Al₁₅Ga₄AuLa₅ in I4mm, no. 107 was studied in r2SCAN, where its unit cell volume (50 atoms) equals 1036 Å³ and its volume per atom equals 20.73 Å³.
AlIn₅As₄Sb₂ in Pmm2, no. 25 was studied in r2SCAN, where its cell volume V equals 355.3 Å³ and its number of atoms in the cell equals 12.
Within PBE, MgPt8Ag in Pm is found to have a cell volume (Z = 1) of 157.6 Å³.
Ba2MgS2Cl2 in I4/mmm was studied in PBEsol, where its volume of the unit cell equals 376.4 Å³, its number of atoms in the cell equals 14 and its volume per atom equals 26.88 Å³.
NbTaCSi in R3m was studied in PBEsol, where its volume of the unit cell (hexagonal axes) equals 166.7 Å³ and its number of formula units Z equals 3.
MgAs2 in Pna21 was studied in MS2, where its cell volume equals 321.9 Å³ and its number of formula units Z equals 4.
Within HSEsol, cubic pyrochlore scandium pyrogermanate is found to have a unit-cell volume (Z = 8) of 864.2 Å³.
Within PBEsol, PbLi₂GeSe₃S in Cm, no. 8 is found to have a cell volume (Z = 2) of 360.6 Å³ and a volume per atom of 22.53 Å³.
Within r2SCAN+rVV10, BiSbSe₄ in P1̄, no. 2 is found to have a unit cell volume of 662.4 Å³ and a number of atoms in the cell of 24.
In₃P₂Sb in Imm2, no. 44 was studied in PBE+D4, where its unit cell volume equals 343.5 Å³, its number of atoms in the cell equals 12 and its volume per atom equals 28.63 Å³.
Rh₂PrSi₂ in I4/mmm, no. 139 was studied in r2SCAN, where its unit-cell volume (10 atoms) equals 171.8 Å³ and its volume per atom equals 17.18 Å³.
Within r2SCAN, KMo2O6 in P4/m is found to have a unit cell volume (45 atoms) of 579.6 Å³.
half-Heusler TaFeSb in F-43m was studied in WC, where its cell volume (12 atoms) equals 205.1 Å³ and its volume per atom equals 17.09 Å³.
Within LC-ωPBE, CaS₂ (calcium disulfide) in Immm, no. 71 is found to have a cell volume V of 140.1 Å³, a number of atoms in the cell of 6 and a volume per atom of 23.36 Å³.
Mg₄KP₃ in R3̄m, no. 166 was studied in HSEsol, where its conventional cell volume (hexagonal axes, Z = 3) equals 547.7 Å³.
Within PBEsol, Ta2HgC in P-3m1 is found to have a unit cell volume of 121.8 Å³, a number of formula units Z of 2 and a volume per atom of 15.23 Å³.
Al₂GaScInN₅ in Cm, no. 8 was studied in PET-MAD-S 1.6 (machine-learned potential), where its unit cell volume equals 246.1 Å³, its number of formula units Z equals 2 and its volume per atom equals 12.30 Å³.
Within r2SCAN, Hf₃ScN₄ in Cmmm, no. 65 is found to have a unit cell volume (Z = 2) of 184.2 Å³.
CuMo in Pm3̄m, no. 221 was studied in EAM (force field), where its conventional cell volume (Z = 1) equals 28.36 Å³ and its volume per atom equals 14.18 Å³.
BaCaZnN2 in I4mm was studied in r2SCAN+SOC, where its unit cell volume (10 atoms) equals 197.6 Å³ and its volume per atom equals 19.76 Å³.
Within SevenNet-0 (machine-learned potential), TiN (titanium nitride) is found to have a unit cell volume (Z = 4) of 76.93 Å³.
Within r2SCAN+U, V₂NaF₆ in P312, no. 149 is found to have a conventional cell volume of 106.8 Å³ and a number of atoms in the cell of 9.
Sr2IrPtSn4 in Amm2 was studied in HISS+SOC, where its cell volume equals 388.9 Å³ and its number of atoms in the cell equals 16.
Within PBEsol, In4P2AsSb in P-4m2 is found to have a conventional cell volume of 226.0 Å³ and a number of formula units Z of 1.